DFT results

Calculations on Nb3Ta2Hf (space group P4/mmm) with r²SCAN yield a unit cell volume of 112.1 Å³ and a number of formula units Z of 1.
Calculations on 3R-CuScO2 with GGA-PBEsol yield a cell volume V (hexagonal axes) of 151.3 Å³ and a number of formula units Z of 3.